DFT results

1. Zr3OsCu (Cmcm): r²SCAN mean interband ε2 from 800 to 2500 nm 47
2. TaRh6In5 (#65): r²SCAN mean interband ε2 from 800 to 2500 nm 23
3. Ba2Ga4AlGe3 (#115): r²SCAN mean interband ε2 from 800 to 2500 nm 31
4. ScCu2As2 (#164): r²SCAN mean interband ε2 from 800 to 2500 nm 9.2
5. Sc2Cu2Bi (#127): r²SCAN mean interband ε2 from 800 to 2500 nm 33
6. LaAu9Bi2 (#166): r²SCAN mean interband ε2 from 800 to 2500 nm 39
7. Zr5Bi3N (#193): r²SCAN mean interband ε2 from 800 to 2500 nm 37
8. As3Se2 (R-3m): r2SCAN+rVV10 mean interband ε2 from 800 to 2500 nm 11
9. LaYIr4Si4 (#123): r²SCAN mean interband ε2 from 800 to 2500 nm 25
10. Sc2MoRh5B2 (P4/mbm): r²SCAN mean interband ε2 from 800 to 2500 nm 29
11. Ti2MoNi (#123): r²SCAN mean interband ε2 from 800 to 2500 nm 49
12. CuAu4Si (#123): r²SCAN mean interband ε2 from 800 to 2500 nm 34
13. YMo3B7 (#62): r²SCAN mean interband ε2 from 800 to 2500 nm 36
14. Pt2Cu (#62): r²SCAN mean interband ε2 from 800 to 2500 nm 72
15. CaCuAl3 (#107): r²SCAN mean interband ε2 from 800 to 2500 nm 22
16. Ti2Rh3Zn (P4/mmm): r²SCAN mean interband ε2 from 800 to 2500 nm 31
17. TaPt9Sn2 (#123): r²SCAN mean interband ε2 from 800 to 2500 nm 27
18. Ag2Au (#71): r²SCAN mean interband ε2 from 800 to 2500 nm 18
19. TiTaCrRu (#99): r²SCAN mean interband ε2 from 800 to 2500 nm 23
20. Zr4ZnAlN2 (#187): r²SCAN mean interband ε2 from 800 to 2500 nm 36
21. Sc3MgIr4 (#166): r²SCAN mean interband ε2 from 800 to 2500 nm 27
22. Sr2PdCuP2 (#187): r²SCAN mean interband ε2 from 800 to 2500 nm 6.3
23. Ti3Fe2Ga (#123): r²SCAN mean interband ε2 from 800 to 2500 nm 35
24. Hf2ZrNiIr2Al3 (Amm2): r²SCAN mean interband ε2 from 800 to 2500 nm 29